Calculated properties

* Sc4Pt2AgGa [R-3m]: r²SCAN electronic DOS at the Fermi energy 0.56 per eV per atom
* Sr2IrGa6 [P-3m1]: r²SCAN electronic DOS at the Fermi energy 0.32 per eV per atom
* rhombohedral strontium nickel phosphide (SrNi2P) [R-3m]: r²SCAN electronic DOS at the Fermi energy 0.49 per eV per atom
* SrCe2PuAs4 [P2/m]: r2SCAN+rVV10 electronic DOS at the Fermi energy 0.63 per eV per atom